Formula & Space group & Case & Method & Computed energy gap [eV] & lab value \\
\hline
Hg2CdTe3 & Imm2 & - & B1WC & 0.3 & - \\
Zn₅S₃F₄ & P4̄m2 & - & r²SCAN+rVV10 & 3.2 & - \\
K₃AgPb₂O₆ & C2/m & - & HSE06 & 1.3 & - \\
YbRh₂SiP & I4mm & - & r2SCAN & 0.0 & - \\
Fe₃Ag₃Au₂ & P4/mmm & - & r2SCAN & 0.0 & - \\
Ba₂B₆O₉(OH)₄ & P2₁ & - & PBE0 & 7.9 & - \\
CrWO₄ & P2₁/c & - & HSE06 & 0.0 & - \\
MgPt₂Cu & P4/mmm & - & r2SCAN & 0.0 & - \\
Sr₈Pd₂Ga & Cm & - & r2SCAN & 0.0 & - \\
alpha-molybdenum trioxide & Pnma & lattice parameters and atomic positions from r2SCAN+rVV10 & LAK & 2.4 & optical gap = 3.05 eV (approximate) \\
GeSF₂ & Pnna & - & HSE06 & 4.3 & - \\
Fr₃H₂Br & P3̄m1 & - & HSE06 & 3.3 & - \\
PuAm₄O₁₀ & I4/mmm & - & HSE06 & 0.6 & - \\
TlAsS2 & P21/c & - & PBE0 & 3.2 & band gap = 1.8 eV (lorandite) \\
BaSr4O5 & I4/m & - & HSE06 & 4.0 & - \\
YMgScZrO₆ & R3 & - & HSE06 & 6.4 & - \\
Tl₂SeCl₆ & Fm3̄m & - & HSE06 & 3.0 & - \\
C₁₇H₁₁CoN₃O₄ & Pc & - & HSE06 & 3.3 & - \\
TeSe₃O & P1 & uniaxial [010] strain of +4.5% & HSE06 & 1.8 & - \\
ScNbPt6 & P4/mmm & - & r2SCAN & 0.0 & - \\
W₂NiIr & Pmmm & - & r2SCAN & 0.0 & - \\
YbRh₃B₂ & P6/mmm & - & r2SCAN & 0.0 & - \\
La₂Al₂Se & - & film, in (112̄0) orientation,, slab thickness of about 9 Å, indexed in the ordered cell, La atoms nearest the surface replaced with Lu & HISS & 0.0 & - \\
ordered Ba₁.₅Ca₀.₅ReN₃ & P3̄m1 & - & r2SCAN & 1.8 & - \\